Calculations on a v_Cu^{0} center in Sn2CuNi [Pmma, #51] (32-atom cell, chemical potentials of the pure elements) with HSE06 (remark: doubtful: it includes the strain energy of another functional's geometry) yield a formation energy of 0.73 eV. Calculations on a neutral Mo vacancy (site 1 of 2) in TaNbMo4P6 [P-6m2] (48-atom cell, from the pure elements) with SOGGA (remark: doubtful: it includes the strain energy of another functional's geometry) yield a formation energy of 3.20 eV.